Formula, Symmetry, Case, Method, Remark, Formation energy [eV/atom]
Zn4O3S, "R3m, rhombohedral", -, r2SCAN meta-GGA, -, -1.35
Lu2BiPO8, C2, -, r2SCAN meta-GGA, -, -2.64
Y2SiAlC, P4/mmm, -, DFT (PBEsol), -, -0.46
CsTlTiSe3, C2/m, -, r2SCAN+rVV10, -, -1.18
Ta3In, "Pm-3n, cubic", -, r2SCAN+SOC, -, 0.07
Ti2RhIrSb2, "Pm, monoclinic", -, r2SCAN meta-GGA, -, -0.94
Mo3Sb7, Im-3m, -, DFT (PBEsol), -, -0.06
FrAmSe4, "P4/nbm, tetragonal", -, r2SCAN+rVV10, -, -1.20
Nb2BP, P63/mmc, -, PET-OMAD-S (machine-learned potential), -, -0.88
TiCuSiP, "P4/nmm, tetragonal", -, r2SCAN meta-GGA, -, -0.61
Mg2TaPd8, C2/m, -, r2SCAN meta-GGA, -, -0.49
Ru3Ir, "P6_3/mmc, hexagonal", -, r2SCAN meta-GGA, -, -0.06
Cr2VNb2N5, "P1, triclinic", -, DFT (PBEsol), doubtful, -0.90
wolframite-type InNbO4, -, -, r2SCAN meta-GGA, -, -2.52
MoWIrCo, "P4/mmm, tetragonal", 1 + 1 superlattice, PET-OMat-S (machine-learned potential), -, -0.12
Li5Sr2Mg2O2F9, "P4mm, tetragonal", -, r2SCAN meta-GGA, -, -3.43